Calculated properties

[r2SCAN+rVV10] Sc4Te5Se in C2/m, (001) surface, ending in half a plane of Te over Te and Sc: outward relaxation of surface Te atoms relative to the slab center = -0.13 Å
[PBEsol] cubic Rb2NaFeBr6 in Fm-3m, #225, in the unit cell of Cs2NaFeBr6 (remark: doubtful): electron band mass = 2.22 m0
[HSE06] monoclinic Cu10Mg5Hf3Ti2O20 in C2/m, #12: theoretical energy band gap = 3.1 eV
[r2SCAN] trigonal Zr2PdCu3Al2 in P3m1, #156: 3p orbital population per Al atom (occupied states) = 2.6, centre of gravity of the occupied Al 3p states with respect to the Fermi energy = -2.94 eV
[r2SCAN] monoclinic La8PtSn2 in C2/m, #12: unscreened Drude plasma energy = 2.15 eV, smallest eigenvalue of the unscreened plasma frequency tensor = 1.82 eV, ħω of the lowest plasmon = 11.42 eV, plasmonic figure of merit −ε′/ε″ at 633 nm = 0.23, α_s (opaque sample) = 40 %, T_vis of a 10 nm film = 26 %
[HSE06] C14 Laves phase URe2: DOS within ~0.4 eV of E_F = 1.180 states/eV per atom
[r2SCAN] Fe2Ni8Pd in C2/m: product of resistivity and electron mean free path along the least favourable axis = 12.0 ×10⁻¹⁶ Ω m², current spin polarization = 74 %
[r2SCAN] Y3Ga9Al2 in Immm, (011) surface, ending in Ga over Ga and Y: E_vac − E_F = 4.2 eV
[r2SCAN] hexagonal HfZrAu2Ga2 in P-6m2, #187: unscreened Drude plasma energy = 2.24 eV, smallest eigenvalue of the unscreened plasma frequency tensor = 1.90 eV, ħω of the lowest plasmon = 14.05 eV, α_s (opaque sample) = 48 %, T_vis of a 10 nm film = 17 %, hyperbolic window width = 0.00 eV
[r2SCAN with spin–orbit coupling] tetragonal CsK2AuO in P4/mmm, #123: VB spin splitting = 0.00 meV, α (VB spin splitting) = 0.00 eV Å, conduction band spin-splitting energy = 0.00 meV, conduction-band spin-splitting coefficient α = 0.00 eV Å
[r2SCAN] LaPdPt2Al2 in P-3m1: shear modulus G = 41.4 GPa, Young's modulus = 112 GPa, Poisson ratio = 0.35, D_calc = 10.2 g/cm³, K = 122 GPa, elastic anisotropy (universal index) = 0.46
[r2SCAN] monoclinic NaNd2RuO6 in P21/c, #14: B/G = 2.06, longitudinal elastic wave velocity (v_l) = 5.63 km s⁻¹, transverse sound velocity = 3.06 km s⁻¹, average speed of sound = 3.41 km s⁻¹, Debye characteristic temperature = 433 K, κ_min = 1.2 W/m·K
[r2SCAN] triclinic Sn2As5 in P-1, #2: formation energy from the elements = 0.0 eV/atom
[HSE06+D3(BJ)] trigonal Hf3TiS2Se6 in P3m1, #156: theoretical widest band gap in the vicinity of the Fermi level = 0.766 eV, theoretical energy of the lowest unoccupied state relative to the highest occupied state = 0.766 eV
[r2SCAN with HSE06 band edges] α-Y2TiO5, Ti self-interstitial (remark: further charges may be stable): PL band width W(300 K) for electron capture by the +4 state = 0.63 eV
[r2SCAN] tetragonal AuGa in I4/mcm, #140: density of electronic states at ε_F = 0.19 per eV per atom